Calculated properties

We ran DFT-r2SCAN on LiBi3O4Br2 [Amm2] and found that its unit cell volume (Z = 2) is 383.8 Å³ and its volume per atom is 19.19 Å³. When Rh6IrPt5 [Immm] is calculated with DFT-r2SCAN, the unit cell volume is 345.6 Å³ and the number of formula units Z is 2. When LiMg6V6O13 [R-3] is calculated with DFT-r2SCAN, the unit cell volume (hexagonal axes) is 732.4 Å³ and the number of formula units Z is 3. We ran DFT-HSE06 on HfCu2Zn [P4/mmm] and found that its cell volume V (Z = 1) is 62.07 Å³. When Zr2Co2Ag [Immm] is calculated with PET-OMat-S (machine-learned potential), the conventional cell volume (10 atoms) is 166.0 Å³. We ran DFT-HSE06 on Li2InScSSe3 [P1] and found that its unit cell volume (Z = 1) is 203.7 Å³ and its volume per atom is 25.47 Å³. We ran PET-OMAD-S+D3(BJ) (machine-learned potential) on ZnIn2Se4 [Ama2] and found that its unit cell volume is 704.8 Å³ and its number of formula units Z is 4. When KBe2F5 [C2] is calculated with DFT-r2SCAN, the unit cell volume (Z = 2) is 207.2 Å³. We ran DFT-r2SCAN on Zr5Ir3 [P63/mcm] and found that its conventional cell volume is 309.0 Å³ and its number of formula units Z is 2. We ran PET-OMat-S (machine-learned potential) on Hf2Zr5CN6 [Cm] and found that its volume of the conventional unit cell is 340.0 Å³ and its number of formula units Z is 2. We ran vdW-DF3-opt2 on LuS2 [Pnma] and found that its unit cell volume is 451.9 Å³ and its number of atoms in the cell is 24. When NaB6C6N12H30I [R-3] is calculated with r²SCAN+rVV10, the cell volume (hexagonal axes) is 1672 Å³ and the number of formula units Z is 3. We ran DFT-r2SCAN on AcRh2P2 [I4/mmm] and found that its cell volume V (Z = 2) is 188.3 Å³. When C14H15N5S2 [P-1] is calculated with r²SCAN+rVV10, the unit-cell volume (72 atoms) is 721.4 Å³. When Ba8Bi4O17 [Cm] is calculated with DFT-r2SCAN, the volume of the unit cell (Z = 2) is 1046 Å³. We ran vdW-DF3-opt2 on α-GeSe [Pnma] and found that its unit-cell volume (8 atoms) is 186.1 Å³. We ran DFT-r2SCAN on MgPd3Al9 [C2/m] and found that its cell volume (26 atoms) is 417.6 Å³ and its volume per atom is 16.06 Å³. When CdZnO2 [P3m1] is calculated with DFT-r2SCAN, the conventional cell volume is 224.6 Å³, the number of formula units Z is 4 and the volume per atom is 14.03 Å³. We ran PET-MAD-S 1.6+D3(BJ) (machine-learned potential) on TaP [I41md] and found that its unit cell volume (8 atoms) is 123.4 Å³. We ran DFT-PBEsol on NbIr2Cu [P4/mmm] and found that its volume of the conventional unit cell is 56.61 Å³ and its number of formula units Z is 1. When C2N4O4S3 [C2/c] is calculated with r²SCAN+D3(BJ), the volume of the conventional unit cell (52 atoms) is 775.8 Å³. When TiCu2Ge [P4/mmm] is calculated with HSEsol, the unit cell volume (Z = 1) is 53.83 Å³. When NiGaO3 [P-1] is calculated with r²SCAN+U, the unit cell volume (Z = 2) is 101.3 Å³. When Mg3Y3RhAgZn [P-6] is calculated with PET-MAD-S 1.6 (machine-learned potential), the unit cell volume is 202.4 Å³ and the number of atoms in the cell is 9. We ran DFT-PBEsol on CuSnCl3 [Pm] and found that its cell volume V is 132.9 Å³, its number of atoms in the cell is 5 and its volume per atom is 26.58 Å³. We ran DFT-PBEsol on K2TaNbO6 [P4/mmm] and found that its unit cell volume is 126.9 Å³, its number of formula units Z is 1 and its volume per atom is 12.69 Å³. We ran MACE-MPA-0 (machine-learned potential) on TiTaCo2Si2 [Pmn21] and found that its cell volume V (12 atoms) is 158.7 Å³. When NbWSe2Te2 [P-6m2] is calculated with rev-vdW-DF2, the volume of the conventional unit cell (6 atoms) is 140.8 Å³. When SrNi5Ga3 [Cmcm] is calculated with DFT-r2SCAN, the cell volume (Z = 4) is 545.0 Å³. When GdPtSi [P63/mmc] is calculated with DFT-PBE, the unit cell volume is 123.5 Å³, the number of atoms in the cell is 6 and the volume per atom is 20.59 Å³. When berthierite (FeSb2S4) [Pnma] is calculated with HSE06+D3 (remark: D3 may have made this false), the cell volume V is 581.0 Å³, the number of atoms in the cell is 28 and the volume per atom is 20.75 Å³. We ran DFT-r2SCAN on MgSn [Fm-3m] and found that its unit cell volume is 210.1 Å³ and its number of atoms in the cell is 8.